First-principles data

Q: What does DFT (r2SCAN) give for NiAgGa4 (P4/mmm) (-2% uniaxial strain along [001])?
A: The V/N is 16.7 Å³ per atom.

Task: estimate the r²SCAN+U result for CaBiPuO6 (P-31c, trigonal).
Answer: occupation n_5f per Pu atom 4.7, centre of gravity of the occupied Pu 5f states with respect to the top of the valence band -1.80 eV, occupation n_2p per O atom 4.7 and centre of gravity of the occupied O 2p states with respect to the top of the valence band -2.07 eV

Task: estimate the PET-MAD-S 1.6 (machine-learned potential) result for Mo2AlN (P-6m2, hexagonal).
Answer: V/N 12.6 Å³ per atom

Task: estimate the DFT (r2SCAN) result for Bi substituting for Te (next to 3 Cd and 1 Mg) in MgCd3S3Te (Cm) (1 in 4) (remark: doubtful).
Answer: net spin magnetisation per cell 0.333 Bohr magnetons and maximum spin magnetic moment on a single atom 0.103 Bohr magnetons

Task: estimate the r²SCAN+rVV10 result for RbCdSnCl5 (C2/c, monoclinic).
Answer: calculated Eg^dir (with SOC) 2.93 eV

Task: estimate the HSE12s result for SrAu2In2 (P4/nmm, tetragonal).
Answer: calculated bandgap energy 0.00 eV

Q: What does DFT (PBEsol) give for YV2Pd9 (P4/mmm, tetragonal)?
A: The a is 3.909 Å and the c is 11.73 Å.

Task: estimate the DFT-LDA result for NbRhGe (F-43m, cubic) (ε = +1.5% along [110], all other strain components zero).
Answer: energy relative to the unstrained structure 3.566 meV per atom and longitudinal stress in uniaxial tension (+) or compression (−) 4.609 GPa

Q: What does strained cells' levels (r²SCAN, without spin-orbit coupling) give for Mg5Se4S (Immm, orthorhombic)?
A: The electron DP constant is 1.6 eV.

Q: What does DFT (r2SCAN) give for VPd4Al (P4/mmm, tetragonal)?
A: The largest local spin moment inside an integration sphere is 1.72 Bohr magnetons.

Task: estimate the hybrid DFT (HSE06) result for the (110) face of SrLa2 (I4/mmm, tetragonal) (7.9-Å-thick slab).
Answer: vacuum work function 2.67 eV

Q: What does hybrid DFT (HSE06) give for K diffusing interstitially in hexagonal lanthanum(III) oxide (singly positive) (remark: this method missed its lab check)?
A: The barrier height for (0 0 1) in-plane migration is 1.00 eV.

Q: What does DFT (r2SCAN) give for Zr2MnCoIr2Al2 (P-4m2, tetragonal)?
A: The magnetic moment per atom is 0.26 μB per atom.

Task: estimate the DFT (r2SCAN) result for Ti4CuSnC2 (P-6m2, hexagonal).
Answer: ρλ along the worst axis 26.4 ×10⁻¹⁶ Ω m² and spin polarization of the current 2 %

Task: estimate the r²SCAN+rVV10 result for Cs2HgSnI4 (C2/m, monoclinic).
Answer: occupation n_5p per Cs atom 6.0, centre of gravity of the occupied Cs 5p states with respect to the top of the valence band -7.93 eV, occupation n_5d per Hg atom 10, centre of gravity of the occupied Hg 5d states with respect to the top of the valence band -5.28 eV, occupation n_5s per Sn atom 2.0 and centre of gravity of the occupied Sn 5s states with respect to the top of the valence band -5.30 eV

Task: estimate the r²SCAN+U result for CuCo5O8 (R-3m, rhombohedral).
Answer: mass density 6.02 g/cm³